formula & symmetry & method & result \\
\hline
Pd4GaSn & Pnma & DFT (r2SCAN) & unit cell volume (Z = 4) 385.0 Å³; volume per atom 16.04 Å³ \\
Pb$_3$Ti$_2$SnO$_9$ & Cm & DFT (r2SCAN) & unit cell volume 389.9 Å³; number of formula units Z 2 \\